Calculated properties

| formula | space group | method | remark | result |
|---|---|---|---|---|
| SrBaZr₂O₆ | P4/mmm | CHGNet 0.3.0 (machine-learned potential) | - | conventional cell volume 151.0 Å³; number of formula units Z 1; volume per atom 15.10 Å³ |
| NaFeBr₄ | Pnma | r2SCAN+U+rVV10 | - | conventional cell volume 743.0 Å³; number of formula units Z 4 |
| C10H14O4Pt | P-1 | HSE06+D3 | - | conventional cell volume 271.1 Å³; number of formula units Z 1 |
| Pd9Ti12Se8S16 | R-3m | DFT (r2SCAN) | - | conventional cell volume (hexagonal axes, 135 atoms) 2488 Å³ |
| ScPt₂Ga | P4/mmm | SCAN | - | conventional cell volume (4 atoms) 63.43 Å³ |
| HfMnCuRh | F-43m | DFT (r2SCAN) | - | conventional cell volume 248.1 Å³; number of formula units Z 4; volume per atom 15.50 Å³ |
| As₃SbSTe₅ | R3m | rev-vdW-DF2 | - | conventional cell volume (hexagonal axes) 824.2 Å³; number of atoms in the cell 30 |
| U₄Co₃Ni | R3 | DFT (r2SCAN) | - | conventional cell volume (hexagonal axes, Z = 3) 371.3 Å³ |
| CsCuCrF₆ | Imma | r2SCAN+U | - | conventional cell volume (36 atoms) 550.8 Å³; volume per atom 15.30 Å³ |
| CsGeFI₂ | P4/mmm | DFT (r2SCAN) | - | conventional cell volume (5 atoms) 168.3 Å³; volume per atom 33.67 Å³ |
| Zr₂WPdSi₄ | Pm | SevenNet-0 (machine-learned potential) | doubtful: it relaxed to a cell whose proportions differ from the given one's by over 8% | conventional cell volume 128.7 Å³; number of atoms in the cell 8 |
| Ca₂Ag₃Al₁₄ | R3m | DFT (r2SCAN) | - | conventional cell volume (hexagonal axes) 1037 Å³; number of formula units Z 3 |
| BaMn₂O₄ | Pbcm | DFT (r2SCAN) | - | conventional cell volume 370.4 Å³; number of formula units Z 4; volume per atom 13.23 Å³ |
| Cs2LiCoF6 | P-3m1 | r2SCAN+rVV10 | - | conventional cell volume (10 atoms) 158.6 Å³ |
| ordered Mg₀.₅Cd₀.₅SiP₂ | I-4 | DFT (r2SCAN) | - | conventional cell volume 336.5 Å³; number of atoms in the cell 16 |
| Ir2Rh | P-3m1 | DFT-PBEsol | - | conventional cell volume 41.60 Å³; number of atoms in the cell 3 |
| 2H-carborundum | - | DFT-PBEsol | - | conventional cell volume (4 atoms) 41.36 Å³ |
| In₃PuCl₆ | P2₁/c | r2SCAN+U | - | conventional cell volume 646.8 Å³; number of formula units Z 2 |
| SnNF | P4/nmm | DFT (r2SCAN) | - | conventional cell volume (Z = 2) 79.50 Å³ |
| Pb₃CuGe₅O₁₄ | C2/c | DFT (r2SCAN) | - | conventional cell volume 1266 Å³; number of atoms in the cell 92 |
| RaN2 | C2/c | DFT (r2SCAN) | - | conventional cell volume 242.0 Å³; number of atoms in the cell 12 |
| BaY₂N₂ | I4/mmm | DFT-PBEsol | - | conventional cell volume 217.6 Å³; number of formula units Z 2; volume per atom 21.76 Å³ |
| ZB indium monophosphide | - | DFT (LDA) | - | conventional cell volume (Z = 4) 196.5 Å³ |
| Ga4N2PSb | Amm2 | PET-MAD-S 1.6 (machine-learned potential) | - | conventional cell volume (16 atoms) 274.3 Å³ |